First-principles data

Within r2SCAN, F4LiOV [P21/c, #14] is found to have a modulus of the vanadium nuclear quadrupole coupling e²Qq/h of 2.34 MHz, a max. NQR freq. (V) of 0.474 MHz, a main component V_zz of the EFG tensor at O of 1.11 ×10²¹ V/m², a η_Q(O) of 0.84, a modulus of the oxygen nuclear quadrupole coupling e²Qq/h of 0.686 MHz and a max. NQR freq. (O) of 0.186 MHz.